formula, symmetry, case, method, cell length a [Å], c-axis length [Å], crystallographic density D_x [g/cm3], average nearest-neighbor distance [Å], smallest first-neighbour distance of gallium [Å], longest Ga bond length in the first coordination shell [Å]
ScAgGa, P-6m2, +0.75% uniaxial strain along [1-100], r2SCAN, 4.488, 3.188, 6.679, 2.731, 2.581, 2.591